Calculated properties

r2SCAN+rVV10 shifted to the HSE06 gap run on C9H7BrCuN3O2 (space group P-1) finished: computed onset above band gap = 0.03 eV, onset of direct absorption at 10 per μm = 4.47 eV, direct absorption at 589 nm = 0.00 per μm, efficiency of an ideal solar cell 0.5 μm thick by direct absorption = 15.8 %
r2SCAN shifted to the HSE06 gap with spin–orbit coupling run on GaIn2BiS6 (space group P2_1/m) finished: computed onset above band gap = 0.09 eV, onset of direct absorption at 10 per μm = 2.79 eV, direct absorption at 589 nm = 0.00 per μm, efficiency of an ideal solar cell 0.5 μm thick by direct absorption = 11.9 %
r2SCAN+rVV10 shifted to the HSE06 gap run on Ag2SrNa2Sb2 (space group R-3m) finished: computed onset above band gap = 0.31 eV, onset of direct absorption at 10 per μm = 1.69 eV, direct absorption at 589 nm = 15 per μm, efficiency of an ideal solar cell 0.5 μm thick by direct absorption = 8.1 %
r2SCAN+rVV10 shifted to the HSE06 gap run on NpCs3S4 (space group Cmmm) finished: computed onset above band gap = 0.26 eV, onset of direct absorption at 10 per μm = 1.90 eV, efficiency of an ideal solar cell 0.5 μm thick by direct absorption = 24.3 %
r2SCAN+rVV10 shifted to the HSE06 gap run on CsSnBrCl2 (space group I4/mcm) finished: computed onset above band gap = 0.04 eV, onset of direct absorption at 10 per μm = 2.32 eV, direct absorption at 589 nm = 7.7 per μm, efficiency of an ideal solar cell 0.5 μm thick by direct absorption = 30.8 %
r2SCAN+rVV10 shifted to the HSE06 gap run on Ba2CuTeS5 (space group Cmc21) finished: computed onset above band gap = 0.26 eV, onset of direct absorption at 10 per μm = 1.39 eV, direct absorption at 589 nm = 13 per μm, efficiency of an ideal solar cell 0.5 μm thick by direct absorption = 25.5 %
r2SCAN+rVV10 shifted to the HSE06 gap run on CuCs2I2Cl4 (space group I4/mmm) finished: computed onset above band gap = 0.45 eV, onset of direct absorption at 10 per μm = 2.91 eV, direct absorption at 589 nm = 0.22 per μm, efficiency of an ideal solar cell 0.5 μm thick by direct absorption = 14.1 %
r2SCAN+rVV10 shifted to the HSE06 gap run on Nb2Cu3K3Se8 (space group C2/c) finished: computed onset above band gap = 0.19 eV, onset of direct absorption at 10 per μm = 2.73 eV, direct absorption at 589 nm = 0.00 per μm, efficiency of an ideal solar cell 0.5 μm thick by direct absorption = 9.9 %
r2SCAN+U shifted to the HSE06 gap run on Y2BiFeO7 (space group Imma) finished: computed onset above band gap = 0.54 eV, onset of direct absorption at 10 per μm = 2.65 eV, direct absorption at 589 nm = 0.00 per μm, efficiency of an ideal solar cell 0.5 μm thick by direct absorption = 10.3 %
r2SCAN+rVV10 shifted to the HSE06 gap run on RuZrI6 (space group P31m) finished: computed onset above band gap = 0.30 eV, onset of direct absorption at 10 per μm = 2.70 eV, direct absorption at 589 nm = 0.00 per μm, efficiency of an ideal solar cell 0.5 μm thick by direct absorption = 9.5 %
r2SCAN+U shifted to the HSE06 gap run on Cr5Ba5O14 (space group C2/m) finished: computed onset above band gap = 0.14 eV, onset of direct absorption at 10 per μm = 3.99 eV, direct absorption at 589 nm = 4.0 per μm, efficiency of an ideal solar cell 0.5 μm thick by direct absorption = 14.3 %
r2SCAN+rVV10 shifted to the HSE06 gap run on Ba4PHS2 (space group Imma) finished: computed onset above band gap = 0.12 eV, onset of direct absorption at 10 per μm = 2.24 eV, direct absorption at 589 nm = 8.6 per μm, efficiency of an ideal solar cell 0.5 μm thick by direct absorption = 29.2 %
r2SCAN+rVV10 shifted to the HSE06 gap run on CrGdCsS3 (space group Cmcm) finished: computed onset above band gap = 0.08 eV, onset of direct absorption at 10 per μm = 3.58 eV, direct absorption at 589 nm = 0.00 per μm, efficiency of an ideal solar cell 0.5 μm thick by direct absorption = 15.7 %
r2SCAN+rVV10 shifted to the HSE06 gap run on Cd2SbCl (space group I-42d) finished: computed onset above band gap = 0.25 eV, onset of direct absorption at 10 per μm = 2.44 eV, direct absorption at 589 nm = 7.2 per μm, efficiency of an ideal solar cell 0.5 μm thick by direct absorption = 25.3 %
r2SCAN+U shifted to the HSE06 gap run on Sc6MnO12 (space group R-3) finished: computed onset above band gap = 0.07 eV, onset of direct absorption at 10 per μm = 1.92 eV, direct absorption at 589 nm = 21 per μm, efficiency of an ideal solar cell 0.5 μm thick by direct absorption = 31.2 %
r2SCAN shifted to the HSE06 gap with spin–orbit coupling run on La2PbI2 (space group P-3m1) finished: computed onset above band gap = 0.39 eV, onset of direct absorption at 10 per μm = 0.73 eV, direct absorption at 589 nm = 20 per μm, efficiency of an ideal solar cell 0.5 μm thick by direct absorption = 0.7 %
r2SCAN+rVV10 shifted to the HSE06 gap run on C14H12N4O4 (space group P-1) finished: computed onset above band gap = 0.07 eV, onset of direct absorption at 10 per μm = 2.58 eV, direct absorption at 589 nm = 0.00 per μm, efficiency of an ideal solar cell 0.5 μm thick by direct absorption = 10.6 %
r2SCAN+rVV10 shifted to the HSE06 gap run on Ca2AsP (space group R3m) finished: computed onset above band gap = 0.64 eV, onset of direct absorption at 10 per μm = 2.13 eV, efficiency of an ideal solar cell 0.5 μm thick by direct absorption = 11.1 %
r2SCAN shifted to the HSE06 gap run on TcSc6O12 (space group R-3) finished: computed onset above band gap = 0.03 eV, onset of direct absorption at 10 per μm = 3.26 eV, direct absorption at 589 nm = 0.00 per μm, efficiency of an ideal solar cell 0.5 μm thick by direct absorption = 9.8 %
r2SCAN+rVV10 shifted to the HSE06 gap run on Cs6O2BrCl (space group R3) finished: computed onset above band gap = 1.28 eV, onset of direct absorption at 10 per μm = 4.49 eV, direct absorption at 589 nm = 0.47 per μm, efficiency of an ideal solar cell 0.5 μm thick by direct absorption = 10.2 %
r2SCAN shifted to the HSE06 gap run on MoAl2Sr3O9 (space group P-3m1) finished: computed onset above band gap = 0.28 eV, onset of direct absorption at 10 per μm = 3.83 eV, direct absorption at 589 nm = 0.00 per μm, efficiency of an ideal solar cell 0.5 μm thick by direct absorption = 5.2 %
r2SCAN shifted to the HSE06 gap run on SrNb10SiO19 (space group P63) finished: computed onset above band gap = 0.02 eV, onset of direct absorption at 10 per μm = 1.80 eV, direct absorption at 589 nm = 23 per μm, efficiency of an ideal solar cell 0.5 μm thick by direct absorption = 32.3 %
r2SCAN shifted to the HSE06 gap run on Ti2La6O5S8 (space group P2_1/m) finished: computed onset above band gap = 0.18 eV, onset of direct absorption at 10 per μm = 3.23 eV, direct absorption at 589 nm = 0.00 per μm, efficiency of an ideal solar cell 0.5 μm thick by direct absorption = 9.2 %
r2SCAN+rVV10 shifted to the HSE06 gap run on FrGdSe4 (space group P4/nbm) finished: computed onset above band gap = 0.92 eV, onset of direct absorption at 10 per μm = 2.69 eV, direct absorption at 589 nm = 0.00 per μm, efficiency of an ideal solar cell 0.5 μm thick by direct absorption = 9.2 %
r2SCAN+rVV10 shifted to the HSE06 gap run on RbCs2Ge2Cl7 (space group C2/m) finished: computed onset above band gap = 0.02 eV, onset of direct absorption at 10 per μm = 3.35 eV, direct absorption at 589 nm = 0.00 per μm, efficiency of an ideal solar cell 0.5 μm thick by direct absorption = 10.6 %
r2SCAN+U shifted to the HSE06 gap run on V2NaO5 (space group Pmn2_1) finished: computed onset above band gap = 0.10 eV, onset of direct absorption at 10 per μm = 2.21 eV, direct absorption at 589 nm = 0.00 per μm
r2SCAN+rVV10 shifted to the HSE06 gap run on Al2Ba3Te6 (space group C2/c) finished: computed onset above band gap = 0.41 eV, onset of direct absorption at 10 per μm = 3.25 eV, direct absorption at 589 nm = 0.00 per μm, efficiency of an ideal solar cell 0.5 μm thick by direct absorption = 5.4 %
r2SCAN+rVV10 shifted to the HSE06 gap run on PbCd2Sb2 (space group P-3m1) finished: computed onset above band gap = 0.49 eV, onset of direct absorption at 10 per μm = 1.08 eV, direct absorption at 589 nm = 140 per μm, efficiency of an ideal solar cell 0.5 μm thick by direct absorption = 4.7 %
r2SCAN shifted to the HSE06 gap run on AgAs3S5 (space group C2/m) finished: computed onset above band gap = 0.17 eV, onset of direct absorption at 10 per μm = 1.99 eV, direct absorption at 589 nm = 14 per μm, efficiency of an ideal solar cell 0.5 μm thick by direct absorption = 24.4 %
r2SCAN+rVV10 shifted to the HSE06 gap run on GaTeI (space group Pmn21) finished: computed onset above band gap = 0.31 eV, onset of direct absorption at 10 per μm = 2.95 eV, direct absorption at 589 nm = 0.00 per μm, efficiency of an ideal solar cell 0.5 μm thick by direct absorption = 9.5 %
r2SCAN+rVV10 shifted to the HSE06 gap run on K2Li4BiSb (space group Pmm2) finished: computed onset above band gap = 0.56 eV, onset of direct absorption at 10 per μm = 2.44 eV, direct absorption at 589 nm = 3.5 per μm, efficiency of an ideal solar cell 0.5 μm thick by direct absorption = 23.1 %
r2SCAN+rVV10 shifted to the HSE06 gap run on InNaGeS3 (space group P2_1/m) finished: computed onset above band gap = 0.17 eV, onset of direct absorption at 10 per μm = 2.58 eV, direct absorption at 589 nm = 4.1 per μm, efficiency of an ideal solar cell 0.5 μm thick by direct absorption = 21.9 %